DFT results

## monoclinic C6 Nb1 Ta2 Ti3 [C2/m]
PBE results
volume of the conventional unit cell: 257.6 Å³
number of formula units Z: 2

## WSSe [Cm]
BEEF-vdW results
unit cell volume: 253.2 Å³
number of formula units Z: 4